With vdW-DF3-opt2, we obtain for hexagonal GeSb4Te7 in P-3m1 a volume per atom of 31.4 Å^3/atom.
With r2SCAN+rVV10, we obtain for C₁₀H₁₂ClF₆N₄OPPtS in #2 an electric field gradient (EFG) V_zz at sulfur nuclei of -7.56 ×10²¹ V/m², an asymmetry parameter of the electric field gradient at S of 0.78, a magnitude of the S quadrupole coupling constant of 12.7 MHz, a highest-frequency S NQR line of 6.96 MHz, an electric field gradient (EFG) V_zz at chlorine nuclei of 22.5 ×10²¹ V/m² and an asymmetry parameter of the electric field gradient at Cl of 0.15.
Calculations on La₂Pd₃Ge₃ in #59 with DFT (r2SCAN) yield an interband part of Im ε(ω) at a photon energy of 3 eV of 10 and an interband part of Im ε(ω) at a photon energy of 5 eV of 8.4.
With r2SCAN+rVV10, we obtain for Rb₄Ce₃TbS₈ in #166 a m_n* parallel to the (001) plane of 1.1 mₑ and an electron effective mass along c of 1.0 mₑ.